First-principles data

With PBEsol, we obtain for Hf₂SiNi₄Ge₄ (space group Immm) a cell volume V (22 atoms) of 320.2 Å³. With r²SCAN, we obtain for GaBAs2 (space group I-42d) a volume of the conventional unit cell (Z = 4) of 283.5 Å³ and a volume per atom of 17.72 Å³. Calculations on InAgZr₄ (space group P2/m) with PBEsol yield a cell volume (6 atoms) of 125.5 Å³. With HISS, we obtain for RuTi₇ (space group I4/mmm) a cell volume V of 261.1 Å³ and a number of atoms in the cell of 16. With r²SCAN, we obtain for AgYbSb (space group Pnma) a unit cell volume (12 atoms) of 291.7 Å³. With HSE06, we obtain for ZrIn₂F₆ (space group C2/m) a volume of the unit cell (Z = 2) of 381.8 Å³ and a volume per atom of 21.21 Å³. Calculations on In3AlO6 (space group R3) with MACE-MPA-0 (machine-learned potential) yield a unit cell volume (hexagonal axes) of 357.0 Å³ and a number of atoms in the cell of 30. Calculations on ZnSiN₂ (space group P6̄m2) with PBE yield a cell volume V of 41.36 Å³ and a number of atoms in the cell of 4. Calculations on YGaN₂ (space group P4̄m2) with PBEsol yield a cell volume V of 57.83 Å³ and a number of formula units Z of 1. Calculations on BaSiP₂ (space group I4̄2d) with HSE06 yield a unit cell volume of 392.8 Å³, a number of formula units Z of 4 and a volume per atom of 24.55 Å³. Calculations on Li₇O₂Cl₃ (space group I4/mmm) with r²SCAN yield a unit cell volume (Z = 2) of 297.0 Å³. With r2SCAN+rVV10, we obtain for SCl₅PO (space group P2₁/m) a cell volume V (Z = 2) of 403.8 Å³.